Within r2SCAN, Ca2Ni6Cu3Ag (space group Imm2) (under uniaxial strain of +1.5% in the [001] direction, other dimensions fixed) is found to have a mean nearest-neighbour (NN) spacing of 2.508 Å, a shortest bond length from Ca to its first coordination sphere of 2.834 Å and a longest Ca–neighbour distance in the first coordination sphere of 3.300 Å.
the V5Ir (010) surface (space group Cmmm) (thickness t = 18.7 Å) was studied in r2SCAN, where its mean nearest-neighbour (NN) spacing equals 2.522 Å, its distance between the top and bottom atomic planes of the slab equals 16.68 Å and its shortest interatomic distance d_min equals 2.481 Å.
MgV2O6 (space group C2/m) (-2.4% biaxial strain in the (010) plane, other dimensions held) was studied in HSE06, where its mean nearest-neighbour (NN) spacing equals 1.715 Å, its shortest bond length from V to its first coordination sphere equals 1.608 Å and its longest V–neighbour distance in the first coordination sphere equals 2.000 Å.